DFT results

Within DFT-r2SCAN, Sr2IrCuGa4 (Amm2) (remark: metallic, and in good metals electrons carry most of the heat) is found to have a bulk-to-shear modulus ratio of 1.94, a longitudinal elastic wave velocity (v_l) of 3.87 km s⁻¹, a S-wave velocity V_S of 2.14 km s⁻¹, a v_m of 2.39 km s⁻¹, a Debye temperature (Θ_D) of 257 K and an amorphous limit of the lattice thermal conductivity of 0.60 W/(m K).

MoTiMgO6 (P42nm) was studied in DFT-r2SCAN, where its maximum electronic contribution to the Pockels coefficient equals 0.98 pm/V.